Simulation summary

According to r2SCAN, In1 N1 O1 Zn1 (space group Pca21) has a maximum thickness-shear electromechanical coupling coefficient k² of 11.2 %, a maximum e31,f of a clamped film of 1.39 C/m2 and a maximum piezoelectric energy-harvesting figure of merit (FOM) of 14.5 GPa.
According to r²SCAN+rVV10 and r²SCAN, MgCd3Te4 (space group I-42m) has a maximum thickness-shear electromechanical coupling coefficient k² of 0.7 %, a maximum e31,f of a clamped film of 0.12 C/m2 and a maximum piezoelectric energy-harvesting figure of merit (FOM) of 0.2 GPa.
At the PBEsol+U level, Fe1 Mn1 O6 Ti2 (space group P1) shows a maximum thickness-shear electromechanical coupling coefficient k² of 0.6 %, a maximum e31,f of a clamped film of 0.35 C/m2 and a maximum piezoelectric energy-harvesting figure of merit (FOM) of 0.6 GPa.
According to r²SCAN+rVV10 and r²SCAN, Hg1 Rb2 Sn1 Te4 (space group I-42m) has a maximum thickness-shear electromechanical coupling coefficient k² of 1.9 %, a maximum e31,f of a clamped film of 0.16 C/m2 and a maximum piezoelectric energy-harvesting figure of merit (FOM) of 0.27 GPa.
At the r2SCAN level, La3 O24 Y13 (space group P1) shows a maximum thickness-shear electromechanical coupling coefficient k² of 0.1 %, a maximum e31,f of a clamped film of 0.07 C/m2 and a maximum piezoelectric energy-harvesting figure of merit (FOM) of 0.04 GPa.
According to r2SCAN, half-Heusler HfCoBi (space group F-43m) has a maximum thickness-shear electromechanical coupling coefficient k² of 2.9 %, a maximum e31,f of a clamped film of 0.84 C/m2 and a maximum piezoelectric energy-harvesting figure of merit (FOM) of 3.0 GPa.
At the r²SCAN+rVV10 and r²SCAN level, In2 Te6 Zn3 (space group R3) shows a maximum thickness-shear electromechanical coupling coefficient k² of 0.9 %, a maximum e31,f of a clamped film of 0.16 C/m2 and a maximum piezoelectric energy-harvesting figure of merit (FOM) of 0.26 GPa.
According to r2SCAN, In1 La1 O3 (space group P63cm) has a maximum thickness-shear electromechanical coupling coefficient k² of 0.3 %, a maximum e31,f of a clamped film of 0.23 C/m2 and a maximum piezoelectric energy-harvesting figure of merit (FOM) of 0.4 GPa.
At the r²SCAN+rVV10 and r²SCAN level, ordered GeTe0.75Se0.25 (space group R3m) shows a maximum thickness-shear electromechanical coupling coefficient k² of 27.9 %, a maximum e31,f of a clamped film of 3.63 C/m2 and a maximum piezoelectric energy-harvesting figure of merit (FOM) of 11.2 GPa.
At the r²SCAN+rVV10 and r²SCAN level, Cd5Te4Se (space group P3m1) shows a maximum thickness-shear electromechanical coupling coefficient k² of 1.2 %, a maximum e31,f of a clamped film of 0.18 C/m2 and a maximum piezoelectric energy-harvesting figure of merit (FOM) of 0.35 GPa.
At the r2SCAN level, Be2SnGeP4 (space group I-4) shows a maximum thickness-shear electromechanical coupling coefficient k² of 0.1 %, a maximum e31,f of a clamped film of 0.09 C/m2 and a maximum piezoelectric energy-harvesting figure of merit (FOM) of 0.1 GPa.
According to r2SCAN, La1 O3 Y1 (space group C2) has a maximum thickness-shear electromechanical coupling coefficient k² of 0.2 %, a maximum e31,f of a clamped film of 0.09 C/m2 and a maximum piezoelectric energy-harvesting figure of merit (FOM) of 0.05 GPa.
At the r2SCAN level, AgBiMo2O8 (space group I-4) shows a maximum thickness-shear electromechanical coupling coefficient k² of 4.4 %, a maximum e31,f of a clamped film of 1.99 C/m2 and a maximum piezoelectric energy-harvesting figure of merit (FOM) of 5.6 GPa.
At the r2SCAN level, H2 Li1 O3 P1 (space group Pna21) shows a maximum thickness-shear electromechanical coupling coefficient k² of 1.9 %, a maximum e31,f of a clamped film of 0.20 C/m2 and a maximum piezoelectric energy-harvesting figure of merit (FOM) of 1.0 GPa.
At the r²SCAN+rVV10 and r²SCAN level, La2 Se4 Sr1 (space group I-42d) shows a maximum thickness-shear electromechanical coupling coefficient k² of 1.7 %, a maximum e31,f of a clamped film of 0.36 C/m2 and a maximum piezoelectric energy-harvesting figure of merit (FOM) of 0.77 GPa.
At the r2SCAN level, Ag1 Ca1 F6 Sc1 (space group P42nm) shows a maximum thickness-shear electromechanical coupling coefficient k² of 0.2 %, a maximum e31,f of a clamped film of 0.08 C/m2 and a maximum piezoelectric energy-harvesting figure of merit (FOM) of 0.12 GPa.
According to r²SCAN+rVV10 and r²SCAN, trigonal Te (space group P3121) has a maximum thickness-shear electromechanical coupling coefficient k² of 24.2 %, a maximum e31,f of a clamped film of 1.33 C/m2 and a maximum piezoelectric energy-harvesting figure of merit (FOM) of 4.8 GPa.
According to r2SCAN, Ag3 N1 O3 Se1 (space group R3c) has a maximum thickness-shear electromechanical coupling coefficient k² of 6.7 %, a maximum e31,f of a clamped film of 0.38 C/m2 and a maximum piezoelectric energy-harvesting figure of merit (FOM) of 1.4 GPa.
At the r2SCAN level, LuScO3 (space group P63cm) shows a maximum thickness-shear electromechanical coupling coefficient k² of 0.3 %, a maximum e31,f of a clamped film of 0.20 C/m2 and a maximum piezoelectric energy-harvesting figure of merit (FOM) of 0.3 GPa.
At the r²SCAN+U and HSE06 level, Co3B7O13Cl (space group R3c) shows a maximum thickness-shear electromechanical coupling coefficient k² of 1.1 %, a maximum e31,f of a clamped film of 0.37 C/m2 and a maximum piezoelectric energy-harvesting figure of merit (FOM) of 1.9 GPa.
According to r²SCAN+U and HSE06, O32 V1 Zr15 (space group P1) has a maximum thickness-shear electromechanical coupling coefficient k² of 0.5 %, a maximum e31,f of a clamped film of 0.33 C/m2 and a maximum piezoelectric energy-harvesting figure of merit (FOM) of 0.58 GPa.
According to r2SCAN, K5Pr4Si4O16F (space group I-4) has a maximum thickness-shear electromechanical coupling coefficient k² of 0.1 %, a maximum e31,f of a clamped film of 0.20 C/m2 and a maximum piezoelectric energy-harvesting figure of merit (FOM) of 0.41 GPa.
At the r²SCAN and HSE06 level, Ca1 Fe1 O1 Se1 (space group Cmc21) shows a maximum thickness-shear electromechanical coupling coefficient k² of 2.4 %, a maximum e31,f of a clamped film of 0.31 C/m2 and a maximum piezoelectric energy-harvesting figure of merit (FOM) of 1.1 GPa.
According to r2SCAN, half-Heusler ScAuSn has a maximum thickness-shear electromechanical coupling coefficient k² of 0.5 %, a maximum e31,f of a clamped film of 0.23 C/m2 and a maximum piezoelectric energy-harvesting figure of merit (FOM) of 0.3 GPa.
According to r²SCAN+rVV10 and r²SCAN, In1 Se3 (space group P1) has a maximum thickness-shear electromechanical coupling coefficient k² of 20.9 %, a maximum e31,f of a clamped film of 0.80 C/m2 and a maximum piezoelectric energy-harvesting figure of merit (FOM) of 5.2 GPa.
According to r²SCAN+rVV10 and r²SCAN, As4 Ba3 P2 Sr3 (space group P-62m) has a maximum thickness-shear electromechanical coupling coefficient k² of 1.2 %, a maximum e31,f of a clamped film of 0.21 C/m2 and a maximum piezoelectric energy-harvesting figure of merit (FOM) of 0.5 GPa.
According to r²SCAN+rVV10 and r²SCAN, As1 Ga1 S1 Si1 (space group P3m1) has a maximum thickness-shear electromechanical coupling coefficient k² of 0.3 %, a maximum e31,f of a clamped film of 0.12 C/m2 and a maximum piezoelectric energy-harvesting figure of merit (FOM) of 0.18 GPa.
At the r2SCAN level, Bi2 Mg1 Ni2 Zr1 (space group I-42d) shows a maximum thickness-shear electromechanical coupling coefficient k² of 0.0 %, a maximum e31,f of a clamped film of 0.10 C/m2 and a maximum piezoelectric energy-harvesting figure of merit (FOM) of 0.04 GPa.
At the r²SCAN+rVV10 and r²SCAN level, Ba4Ga4SnSe12 (space group P-421c) shows a maximum thickness-shear electromechanical coupling coefficient k² of 0.3 %, a maximum e31,f of a clamped film of 0.18 C/m2 and a maximum piezoelectric energy-harvesting figure of merit (FOM) of 0.31 GPa.
According to r²SCAN+rVV10 and r²SCAN, AgCdAlTe3 (space group Cm) has a maximum thickness-shear electromechanical coupling coefficient k² of 0.8 %, a maximum e31,f of a clamped film of 0.14 C/m2 and a maximum piezoelectric energy-harvesting figure of merit (FOM) of 0.2 GPa.
According to r²SCAN+U and HSE06, Ca4MgNi3Si8O24 (space group C2) has a maximum thickness-shear electromechanical coupling coefficient k² of 0.0 %, a maximum e31,f of a clamped film of 0.06 C/m2 and a maximum piezoelectric energy-harvesting figure of merit (FOM) of 0.05 GPa.
According to r2SCAN, LaMoO4Br (space group Pc) has a maximum thickness-shear electromechanical coupling coefficient k² of 8.4 %, a maximum e31,f of a clamped film of 0.75 C/m2 and a maximum piezoelectric energy-harvesting figure of merit (FOM) of 4.5 GPa.